Calculations on the La-Hf-Sn compound LaHf2Sn (Cmcm) with r2SCAN yield an energy above hull of 0.0 meV/atom, a cohesive energy of 5.48 eV/atom, a states at Fermi level of 0.54 per eV per atom, an unenhanced Sommerfeld coefficient of 5.12 mJ/(mol K²), a density of 9.30 g/cm³ and a formation energy with spin-orbit coupling of -0.504 eV/atom. Calculations on the Pd-Au-Zn compound Pd4Au5Zn2 (P2/m) with r2SCAN yield an energy above hull of 57 meV/atom, a cohesive energy of 3.55 eV/atom, a states at Fermi level of 0.27 per eV per atom, an unenhanced Sommerfeld coefficient of 7.0 mJ/(mol K²), a density of 14.51 g/cm³ and a formation energy with spin-orbit coupling of -0.240 eV/atom. With r²SCAN+U, we obtain for the strontium nickel ruthenium oxide Sr6NiRu2O12 (C2/m) a vibrational entropy (50 K) of 34 J/(mol K), a vibrational entropy (100 K) of 132 J/(mol K), a vibrational entropy (200 K) of 334 J/(mol K), a vibrational entropy (298 K) of 494 J/(mol K), a vibrational entropy (600 K) of 821 J/(mol K) and a vibrational entropy (1000 K) of 1079 J/(mol K). Calculations on CuFHO (P2_1/c) with r²SCAN+rVV10 yield a vibrational entropy (50 K) of 4.4 J/(mol K), a vibrational entropy (100 K) of 17.6 J/(mol K), a vibrational entropy (200 K) of 45.2 J/(mol K), a vibrational entropy (298 K) of 68.8 J/(mol K), a vibrational entropy (600 K) of 120.4 J/(mol K) and a vibrational entropy (1000 K) of 164.0 J/(mol K). With r²SCAN+U+rVV10, we obtain for the cesium nickel chloride CsNiCl3 (P6_3/mmc) a vibrational entropy (50 K) of 29.0 J/(mol K), a vibrational entropy (100 K) of 74.0 J/(mol K), a vibrational entropy (200 K) of 143.0 J/(mol K), a vibrational entropy (298 K) of 189.0 J/(mol K), a vibrational entropy (600 K) of 274.0 J/(mol K) and a vibrational entropy (1000 K) of 337.0 J/(mol K). With r²SCAN+rVV10, we obtain for the Ca-Rh-Pt compound Ca6RhPt (Amm2) an energy above hull of 13 meV/atom, a cohesive energy of 3.59 eV/atom, a states at Fermi level of 0.54 per eV per atom, an unenhanced Sommerfeld coefficient of 10.16 mJ/(mol K²), a density of 3.74 g/cm³ and a formation energy with spin-orbit coupling of -0.420 eV/atom. With r2SCAN, we obtain for the Nb-Ir compound NbIr3 (Pm-3m) a lowest optical phonon at the zone centre (negative if imaginary) of 135.7 cm⁻¹, a mean linear thermal expansion coefficient at 300 K of 6.157 10⁻⁶/K, a mean Grüneisen parameter at 300 K of 2.348, a heat capacity at constant pressure at 300 K of 97.20 J/(mol K) and an entropy at 298.15 K of 133.48 J/(mol K). With r²SCAN+rVV10, we obtain for the cesium potassium arsenide Cs2KAs (P6_3/mmc) an isochoric heat capacity (50 K) of 70.4 J/(mol K), an isochoric heat capacity (100 K) of 90.4 J/(mol K), an isochoric heat capacity (200 K) of 97.2 J/(mol K), an isochoric heat capacity (298 K) of 98.8 J/(mol K), an isochoric heat capacity (600 K) of 99.6 J/(mol K) and an isochoric heat capacity (1000 K) of 99.6 J/(mol K). With r2SCAN, we obtain for B2 RuZr a vibrational entropy (50 K) of 3.6 J/(mol K), a vibrational entropy (100 K) of 17.8 J/(mol K), a vibrational entropy (200 K) of 44.2 J/(mol K), a vibrational entropy (298 K) of 62.4 J/(mol K), a vibrational entropy (600 K) of 96.0 J/(mol K) and a vibrational entropy (1000 K) of 121.4 J/(mol K). Calculations on the cobalt zirconium silicide Co2ZrSi2 (I4/mmm) with PBEsol+DMFT yield an electronic heat capacity coefficient γ of 7.695 mJ/(mol K²). With PBEsol, we obtain for the magnesium cadmium selenide MgCd3Se4 (P-43m) a lowest optical phonon at the zone centre (negative if imaginary) of 38.41 cm⁻¹, a mean linear thermal expansion coefficient at 300 K of 3.902 10⁻⁶/K, a mean Grüneisen parameter at 300 K of 0.418, a heat capacity at constant pressure at 300 K of 190.72 J/(mol K) and an entropy at 298.15 K of 324.88 J/(mol K). Calculations on the silver indium selenide AgIn5Se8 (P-42m) with r²SCAN+rVV10 yield a vibrational entropy (50 K) of 111 J/(mol K), a vibrational entropy (100 K) of 251 J/(mol K), a vibrational entropy (200 K) of 452 J/(mol K), a vibrational entropy (298 K) of 584 J/(mol K), a vibrational entropy (600 K) of 822 J/(mol K) and a vibrational entropy (1000 K) of 1000 J/(mol K). With r2SCAN, we obtain for PaVCo2H6 (R-3m) an energy above hull of 0.0 meV/atom, a cohesive energy of 3.76 eV/atom, a states at Fermi level of 0.21 per eV per atom, an unenhanced Sommerfeld coefficient of 5.0 mJ/(mol K²), a density of 8.59 g/cm³ and a formation energy with spin-orbit coupling of -0.317 eV/atom. With r²SCAN+rVV10, we obtain for silicon-boron-nitrogen glass (41 at.% Si, 29 at.% B and 30 at.% N, 2.800 g/cc) (remark: a learned potential made the glass) a vibrational entropy at 300 K of 1.43 k_B per atom and a zero-point energy of 104 meV/atom. With r2SCAN, we obtain for the yttrium titanium germanide YTiGe (P4/nmm) an energy above hull of 0.0 meV/atom, a cohesive energy of 5.04 eV/atom, a states at Fermi level of 0.37 per eV per atom, an unenhanced Sommerfeld coefficient of 2.58 mJ/(mol K²) and a density of 5.50 g/cm³. With r2SCAN, we obtain for Cu2AuInS4 (I-42m) a vibrational entropy (50 K) of 52.0 J/(mol K), a vibrational entropy (100 K) of 113.6 J/(mol K), a vibrational entropy (200 K) of 212.8 J/(mol K), a vibrational entropy (298 K) of 283.2 J/(mol K), a vibrational entropy (600 K) of 416.8 J/(mol K) and a vibrational entropy (1000 K) of 517.6 J/(mol K).